DFT results

r²SCAN+D3(BJ)-ATM gives Rb2TlAsO4 (space group Imm2) a unit cell volume of 318.3 Å³, a number of formula units Z of 2 and a volume per atom of 19.90 Å³.
r²SCAN+U predicts that Al2VSi2O8 (space group P-3) has a unit cell volume of 152.8 Å³ and a number of atoms in the cell of 13.
rVV10 predicts that Ti2MoS4Se2 (space group P-6m2) has a unit cell volume (Z = 1) of 185.1 Å³.
MACE-MPA-0 (machine-learned potential) gives HfRu2Ge (space group Fm-3m) a unit cell volume (16 atoms) of 242.2 Å³ and a volume per atom of 15.14 Å³.